{"formula": "Hg2Pd2O7", "sg": "Fd-3m", "xc": "r²SCAN", "unit cell volume (88 atoms) [Å³]": 1044, "volume per atom [Å³]": 11.86}
{"formula": "CaPd9Sn2", "sg": "P4/mmm", "xc": "r²SCAN", "unit cell volume [Å³]": 196.8, "number of atoms in the cell": 12, "volume per atom [Å³]": 16.40}
{"formula": "C10H8N6", "sg": "P2_1/c", "xc": "r2SCAN+D4", "unit cell volume [Å³]": 467.3, "number of atoms in the cell": 48}
{"formula": "palladium (Pd)", "sg": "Fm-3m", "xc": "r²SCAN", "unit cell volume [Å³]": 59.70, "number of atoms in the cell": 4}
{"formula": "NbMoAuAl5", "sg": "Pmm2", "xc": "GGA-PBEsol", "unit cell volume (8 atoms) [Å³]": 123.6, "volume per atom [Å³]": 15.45}
{"formula": "IrC4N2H4Br2", "sg": "Cmmm", "xc": "LDA", "unit cell volume [Å³]": 305.8, "number of atoms in the cell": 26, "volume per atom [Å³]": 11.76}
{"formula": "Ga2NP", "sg": "R3m", "xc": "PET-OMat-S (machine-learned potential)", "unit cell volume (hexagonal axes, Z = 3) [Å³]": 193.6}
{"formula": "Cu2WS7", "sg": "P21", "xc": "r2SCAN+D4", "unit cell volume (Z = 2) [Å³]": 468.8}